Calculations on a 3.2 µm, 2 × 10¹⁵ cm⁻³ doped 4H-Al3GaN4 epilayer with VASP (mBJ) yield a breakdown voltage of 2210 V, a peak electric field at breakdown of 6.92 MV/cm, a log10 of the tunneling current density at breakdown of -5.14 A/cm², an E(α_n = 10⁴ cm⁻¹) of 6.96 MV/cm and a v_drift of electrons at breakdown of 0.562 10⁷ cm/s.
Calculations on a 2H-GaN film 10 microns thick doped at 1 x 10^16 cm^-3 with VASP (mBJ) yield a breakdown voltage of 1790 V, a peak electric field at breakdown of 2.76 MV/cm and a v_drift of electrons at breakdown of 0.887 10⁷ cm/s.
With PBE bands corrected to HSE06 with PBE electron-phonon scattering, in energy-diffusion and device equations, we obtain for a zb-GaN layer (thickness d = 40 µm, doping N = 2 × 10¹⁵ cm⁻³) a breakdown voltage of 2900 V and a peak electric field at breakdown of 1.47 MV/cm.
With VASP (PBE), we obtain for Al2Ga2As3P (1.4 µm, 1e15 cm⁻³ doping) a breakdown voltage of 52.3 V, a log10 of the tunneling current density at breakdown of -16 A/cm² and an impact ionisation threshold for electrons of 2.55 eV.
With VASP (mBJ), we obtain for 10 µm of 3C-BP, doped to 3.5e15 cm⁻³ a breakdown voltage of 527 V, an E(α_n = 10⁴ cm⁻¹) of 1.00 MV/cm and a v_drift of electrons at breakdown of 1.26 10⁷ cm/s.
Calculations on Ga4AsP3 (1.4 µm, 1e15 cm⁻³ doping) with VASP (PBE) yield a breakdown voltage of 52.9 V and an impact ionisation threshold for electrons of 2.76 eV.